Simulation summary

Within r2SCAN, V4GeC2 (space group Cmcm) is found to have a plasma frequency of 2.74 eV, a rms Fermi velocity of 2.33 ×10⁵ m/s, a resistivity times mean free path of 16.3 ×10⁻¹⁶ Ω m², a lowest plasma frequency of 2.48 eV, a highest plasma frequency of 3.07 eV and a resistivity times mean free path along best axis of 12.7 ×10⁻¹⁶ Ω m².

Within r2SCAN, Pt5Ni4Mn (space group Pmmm) is found to have a plasma frequency of 5.12 eV, a rms Fermi velocity of 3.87 ×10⁵ m/s, a resistivity times mean free path of 9.05 ×10⁻¹⁶ Ω m², a lowest plasma frequency of 4.29 eV, a highest plasma frequency of 6.16 eV and a resistivity times mean free path along best axis of 6.53 ×10⁻¹⁶ Ω m².